| Formula | Space group | System | Method | BEEF-vdW ensemble spread of the H* binding energy [eV] |
|---|---|---|---|---|
| Ti6N (titanium nitride) | P-31m, no. 162 | (2-1-11) slab | the study of adsorption in BEEF-vdW (on RPBE's structures) | 0.08 |